Computed values

When the (010) facet of Ti5Sb (space group Cmmm, No. 65) is calculated with DFT (r2SCAN) (remark: on the Ti side of (010), next to Ti), the r2SCAN CH4* dissociation barrier is 0.67 eV, the energy barrier for dissociating gaseous CH4 on the surface (r²SCAN) is 0.576 eV, the dissociative chemisorption energy of CH4 with fragments on neighbouring sites at the r²SCAN level is -0.99 eV and the r2SCAN transition-state energy for CH4 dissociation is 0.58 eV.